hafnium nitride iodide (HfNI) [No. 166] was studied in optB86b-vdW, where its magnetic moment equals 0.00 μB per formula unit.
Within r2SCAN, CdGa4As4S [I-4] is found to have a magnetic moment of 0.00 μB per formula unit.
Li<sub>2</sub>UPt<sub>2</sub> [No. 139] was studied in r2SCAN, where its magnetic moment equals 0.00 μB per formula unit.
Within PBEsol, Mn<sub>2</sub>Fe<sub>3</sub>Co<sub>3</sub> [No. 166] (remark: another spin order may be lower) is found to have a magnetic moment of 16.50 μB per formula unit.